Calculated properties

r2SCAN predicts that HfZr2Pt9 in P4/mmm has a bulk modulus B0 of 245 GPa. r2SCAN predicts that LaCu3Se3 in R-3 has a bulk modulus B0 of 64 GPa. PBEsol predicts that ZnHg6Te7 in R3m has a bulk modulus B0 of 43 GPa. r2SCAN predicts that Y3MgCuAu2In2 in Amm2 has a bulk modulus B0 of 84 GPa. r2SCAN gives TiTa2Ir9 in P4/mmm a bulk modulus B0 of 340 GPa. r2SCAN gives BaAlGe3 in Fmm2 a bulk modulus B0 of 58 GPa. r2SCAN predicts that Ag5ZnAl6 in C2/m has a bulk modulus B0 of 99 GPa. r2SCAN predicts that Mg2Hf2PdCdB6 in P3m1 has a bulk modulus B0 of 148 GPa. PET-OMat-S (machine-learned potential) gives SrFeN2 in Cmce a bulk modulus B0 of 87 GPa. r²SCAN+U predicts that LuY7Ni4F32 in Cm has a bulk modulus B0 of 85 GPa. r2SCAN predicts that ScHf2Fe4Si4 in C2/m has a bulk modulus B0 of 146 GPa. r2SCAN predicts that LaHfF7 in P21 has a bulk modulus B0 of 43 GPa.